Simulation summary

r²SCAN run on half-Heusler HoPtSb finished: clamped-ion dielectric permittivity ε(∞) = 18.1, ionic dielectric constant = 1.47, refractive index = 4.25, n_max − n_min = 0.000, R (below E_g) = 0.384, electronic polarizability = 14.3 Å³ per formula unit